{"compound": "monoclinic CuV3O8", "space_group": "Cm", "method": "r2SCAN meta-GGA", "net spin moment [μ_B/atom]": 0.00}
{"compound": "C8H12ClCu", "space_group": "P-1", "method": "r2SCAN+rVV10", "B/G": 2.18, "P-wave velocity VP [km s⁻¹]": 3.15, "transverse acoustic velocity [km s⁻¹]": 1.68, "mean sound speed [km s⁻¹]": 1.87, "Debye temperature [K]": 266, "glass limit of κ_lat [W m-1 K-1]": 0.82}
{"compound": "diamond cubic Si", "space_group": "Fd-3m", "system": "Ge on Si's site next to interstitial H", "method": "HSE06 hybrid DFT", "association energy for (Ge_{Si}-H_{i})^+1 from Ge_{Si}^0 + H_{i}^+1 (> 0 is attractive) [eV]": 0.00, "association energy for (Ge_{Si}-H_{i})^-1 from Ge_{Si}^0 + H_{i}^-1 (> 0 is attractive) [eV]": 0.13}
{"compound": "trigonal Ba7In13", "space_group": "P-3m1", "method": "r2SCAN meta-GGA", "remark": "metallic, and in good metals electrons carry most of the heat", "B/G": 1.58, "P-wave velocity VP [km s⁻¹]": 3.21, "transverse acoustic velocity [km s⁻¹]": 1.88, "mean sound speed [km s⁻¹]": 2.09, "Debye temperature [K]": 195, "glass limit of κ_lat [W m-1 K-1]": 0.38}
{"compound": "zinc sulfide (110) covered by tantalum digermanide", "method": "r2SCAN with HSE06 band edges", "remark": "this method failed a lab check: a barrier's change between two contacts on one III–V crystal; this method failed a lab check: a barrier's change between two nitrides or other such compounds on Si or Ge", "Schottky barrier height for electrons [eV]": 1.70, "Schottky barrier height for holes [eV]": 1.66}
{"compound": "tetragonal NdB2C2", "space_group": "P4/mbm", "method": "r2SCAN meta-GGA", "B0 [GPa]": 178}
{"compound": "C12H14O5S", "space_group": "P-1", "method": "r2SCAN + SOC", "SOC-induced valence-band spin splitting [meV]": 0.00, "valence-band spin-splitting constant [eV Å]": 0.00, "spin-orbit-induced spin splitting in the conduction band [meV]": 0.00, "conduction-band spin-splitting coefficient α [eV Å]": 0.00}
{"compound": "tetragonal Ni2Rh4IrPt", "space_group": "P4/mmm", "method": "r2SCAN meta-GGA", "principal EFG component Vzz at the Rh site [×10²¹ V/m²]": -0.46}
{"compound": "ZrVO4", "space_group": "P2/c", "method": "r2SCAN+U", "modulus of the vanadium nuclear quadrupole coupling e²Qq/h [MHz]": 6.10, "highest NQR transition frequency for V [MHz]": 1.28}
{"compound": "o-HfO2", "space_group": "Pca2_1", "system": "Mg_{Hf}–Si_{Hf}", "method": "HSE06 hybrid DFT", "remark": "some electrons of Mg_Hf–Si_Hf(-4) may be the host's own; Mg_Hf–Si_Hf(-4) may not be converged; shallow levels aren't counted", "most negative stable charge state [e]": -4}
{"compound": "rhombohedral Ga2AsTe", "space_group": "R-3m", "method": "PET-MAD-S 1.6 (machine-learned potential)", "minimum optical phonon frequency ω_min at the Γ point (imaginary modes negative) [cm-1]": 61.25}
{"compound": "tetragonal SrCrO2", "space_group": "P4/mmm", "system": "lattice parameters set to SrCuO2 values", "method": "DFT (PBEsol)", "B0 [GPa]": 125}
{"compound": "palladium contact on GaAs, Pd(001)/GaAs(001), with aluminum on the gallium site at the interface", "system": "sheet concentration of 1.56×10¹⁴ atoms/cm²", "method": "r2SCAN meta-GGA", "remark": "an idealized interface; this method failed its lab check on Si and Ge", "electron injection barrier at the contact [eV]": 0.54, "φB,p [eV]": 0.42}
{"compound": "trigonal V2Cr4C3N3", "space_group": "P3m1", "method": "DFT (PBEsol)", "ΔHf [eV per atom]": -0.57}
{"compound": "rhombohedral ZnAlNSe", "space_group": "R3m", "method": "HSE06 hybrid DFT", "ΔHf [eV per atom]": -0.66}
{"compound": "tetragonal PtAl4Ga", "space_group": "P4/mmm", "method": "HSE06 hybrid DFT", "ΔHf [eV per atom]": -0.56}
{"compound": "Y8CSe3S3", "space_group": "R-3m", "method": "r2SCAN meta-GGA", "real part of the dielectric constant at a wavelength of 633 nm": -4.4, "imaginary relative permittivity (2nk) at 633 nm": 6.9}
{"compound": "monoclinic Au3AlBi2", "space_group": "Pm", "method": "r2SCAN meta-GGA", "ħω_p (intraband, unscreened) [eV]": 6.43, "lowest of the three principal unscreened plasma energies [eV]": 5.20, "lowest plasmon excitation energy [eV]": 11.09, "negative of the ratio of the real to the imaginary part of the permittivity at 633 nm": 0.56, "solar absorptance of an opaque sample [%]": 26, "visible light transmittance of a 10 nm film [%]": 13}
{"compound": "tetragonal CuBe2BSe4", "space_group": "I-42m", "method": "r2SCAN meta-GGA", "B0 [GPa]": 88}
{"compound": "tetragonal AgBiOSe", "space_group": "P4/nmm", "system": "(110) in-plane biaxial strain of -1.5%", "method": "SevenNet-l3i5+D3(BJ) (machine-learned potential)", "minimum optical phonon frequency ω_min at the Γ point (imaginary modes negative) [cm-1]": 32.86}
{"compound": "2H-YCuO2", "space_group": "P6_3/mmc", "method": "r2SCAN meta-GGA", "thermal pressure coefficient along the a axis at 300 K [MPa/K]": 0.95, "thermal pressure slope ∂Pth/∂T along b at 300 K [MPa/K]": 0.95, "thermal pressure coefficient along the c axis at 300 K [MPa/K]": 0.73}
{"compound": "hexagonal YCuGe", "space_group": "P6_3/mmc", "method": "r2SCAN meta-GGA", "principal EFG component Vzz at the Y site [×10²¹ V/m²]": -1.04, "ηQ(Y)": 0.00, "principal EFG component Vzz at the Cu site [×10²¹ V/m²]": 6.97, "ηQ(Cu)": 0.00, "modulus of the copper nuclear quadrupole coupling e²Qq/h [MHz]": 37.1, "highest NQR transition frequency for Cu [MHz]": 18.5}
{"compound": "orthorhombic TiCrRu4Ir2", "space_group": "Cmmm", "method": "DFT-LDA", "density of states within about 0.4 eV of the Fermi energy [states/eV per atom]": 0.998}
{"compound": "orthorhombic Ag2ZnAlTe4", "space_group": "Aem2", "method": "DFT (PBEsol)", "density of states within about 0.4 eV of the Fermi energy [states/eV per atom]": 0.404, "ΔE relative to the I-4 configuration [meV/atom]": 9.353}